First-principles data

VTiSi2 [Cmmm] was studied in PBE, where its unit-cell volume (Z = 2) equals 110.5 Å³.
ZrCu2Zn [Fm-3m] was studied in PBEsol, where its unit-cell volume (16 atoms) equals 230.2 Å³.
Within r²SCAN, Be3ZnSTe3 [R3m] is found to have a unit-cell volume (hexagonal axes, 24 atoms) of 523.2 Å³.
Within r²SCAN, ThSi2-type barium digermanide [I41/amd] is found to have a unit-cell volume (Z = 4) of 338.8 Å³.
Within PET-MAD-S 1.6 (machine-learned potential), Sn2GePb [R3m] is found to have a unit-cell volume (hexagonal axes) of 407.5 Å³ and a number of atoms in the cell of 12.
RuPb2 [P42/mnm] was studied in PBEsol, where its unit-cell volume (6 atoms) equals 153.2 Å³.
Within rev-vdW-DF2, WHfMo2Se8 [Pmm2] is found to have a unit-cell volume (Z = 1) of 262.3 Å³.
Within LDA, Pb6S5Se [C2/m] is found to have a unit-cell volume of 597.7 Å³, a number of formula units Z of 2 and a volume per atom of 24.91 Å³.
B2 YAu was studied in PBE, where its unit-cell volume (Z = 1) equals 46.79 Å³.
Within PET-OMat-S (machine-learned potential), IrNiPb4 [P4/mmm] is found to have a unit-cell volume of 148.2 Å³, a number of formula units Z of 1 and a volume per atom of 24.71 Å³.
Within PET-OMat-S (machine-learned potential), In3Ga4P6As [Cm] is found to have a unit-cell volume (28 atoms) of 659.9 Å³.
Within r²SCAN, ZrNb2Al4 [I4/mmm] is found to have a unit-cell volume of 245.3 Å³, a number of formula units Z of 2 and a volume per atom of 17.52 Å³.
CsInVCl6 [P312] was studied in r²SCAN (remark: not the ground state), where its unit-cell volume (9 atoms) equals 291.1 Å³ and its volume per atom equals 32.34 Å³.
Within r2SCAN+rVV10, Y2FeS5 [P21/c] is found to have a unit-cell volume (32 atoms) of 624.6 Å³.
Within MACE-MPA-0 (machine-learned potential), Hf5Co [Cmmm] is found to have a unit-cell volume of 238.4 Å³ and a number of atoms in the cell of 12.
CrB-type YSi [Cmcm] was studied in r²SCAN, where its unit-cell volume equals 173.8 Å³ and its number of formula units Z equals 4.